formula & space group & method & remark & result \\
\hline
GaKTe$_{2}$ & C2 & r²SCAN+rVV10 with the gap of HSE06, with independent particles & - & extinction coefficient κ of the film at a wavelength of 248 nm 1.44; 248 nm refractive index (RI) of the film 2.86 \\
FeTlRb$_{2}$O$_{4}$ & I-4 & r²SCAN+U & - & V/N 18.6 A^3/atom \\
Ni$_{3}$DyLaP$_{3}$O & P4/nmm & r²SCAN & - & V/N 15.1 A^3/atom \\
amorphous Ge9Se75S16 & - & r²SCAN with HSE06's shift & a learned potential made the glass & n(1550 nm) 2.473 \\